r²SCAN+U predicts that Sr16Cu7MnO28 in P1 (remark: the magnetic order is undecided) has a total spin moment of 4.00 μB per formula unit.
hybrid DFT (HSE06) gives Si5O(PO4)6 in R-3 a total spin moment of 0.00 μB per formula unit.
DFT (r2SCAN) gives NiRhBiTe in P3m1 a total spin moment of 0.00 μB per formula unit.
DFT (PBE) gives BiTaO3S in P21/m a total spin moment of 0.00 μB per formula unit.
r²SCAN+rVV10 gives BaSeF in Cmce a total spin moment of 0.00 μB per formula unit.
r²SCAN+rVV10 gives CuPtMo2S6 in R-3m a total spin moment of 0.00 μB per formula unit.
OFR2 gives manganese aluminum (MnAl) in Pm-3m (remark: another spin order may be lower) a total spin moment of 1.90 μB per formula unit.
DFT (r2SCAN) predicts that YThH4 in P4/mmm has a total spin moment of 0.00 μB per formula unit.